First-principles data

compound, space group, method, cell volume [Å³], number of formula units Z
trigonal Pt₄VSe₈Te₂, P3m1, r2SCAN+D3(BJ), 328.3, 1